DFT results

- ScO₂ (scandium dioxide) (space group C2/m), conduction-band electrons: r²SCAN+SOC S at carrier concentration 1e+18 cm⁻³ and T = 600 K -766 uV/K, S at carrier concentration 1e+19 cm⁻³ and T = 600 K -568 uV/K, S at carrier concentration 1e+20 cm⁻³ and T = 600 K -370 uV/K, S at carrier concentration 1e+21 cm⁻³ and T = 600 K -178 uV/K
- Na₃CoH₆ (space group Pnma): r2SCAN Co 3d orbital occupancy per atom 8.0, barycentre of the filled part of the Co 3d band referenced to the valence band edge E_v -0.62 eV, H 1s orbital occupancy per atom 1.4, barycentre of the filled part of the H 1s band referenced to the valence band edge E_v -2.63 eV
- NaLiCrCl6 (space group P312): HSE06 calculated energy gap 0.8 eV
- Sc3InO (space group Cmcm): r2SCAN plasma energy ħω_p 1.69 eV, RMS Fermi velocity 2.38 ×10⁵ m/s, ρ_0 × λ 45.4 ×10⁻¹⁶ Ω m², minimum plasma frequency 1.41 eV, highest plasma frequency ω_p in any direction 1.96 eV, resistivity–mean free path product along the best axis 33.9 ×10⁻¹⁶ Ω m²